Calculations on CrI3 in R-3 with rVV10 yield a volume of the unit cell (hexagonal axes) of 825.4 Å³, a number of atoms in the cell of 24 and a volume per atom of 34.39 Å³. Calculations on RaPtI6 in R-3 with r2SCAN+rVV10 yield a volume of the unit cell (hexagonal axes, 24 atoms) of 987.4 Å³. With r²SCAN, we obtain for Pt2Ac2O7 in Fd-3m a volume of the unit cell (Z = 8) of 1242 Å³. With GGA-PBE, we obtain for CsCl-type CsBr in Pm-3m a volume of the unit cell of 84.88 Å³ and a number of formula units Z of 1. With BLYP, we obtain for SnInCu6 in P4/mmm a volume of the unit cell of 125.0 Å³ and a number of atoms in the cell of 8. Calculations on CoFe2Mn in P3m1 with GGA-PBEsol yield a volume of the unit cell of 39.66 Å³, a number of formula units Z of 1 and a volume per atom of 9.914 Å³. Calculations on AlB2Sb3 in Cmcm with LDA yield a volume of the unit cell of 482.4 Å³ and a number of formula units Z of 4. With PET-OMAD-S (machine-learned potential), we obtain for SnSi5C2 in Amm2 a volume of the unit cell (16 atoms) of 252.5 Å³.